Computed values

DFT-HSE06 predicts that the H_i-C_Ge associate in α-germanium (remark: shallow levels aren't counted) has a highest stable charge of 0 e and a lowest stable charge of -1 e.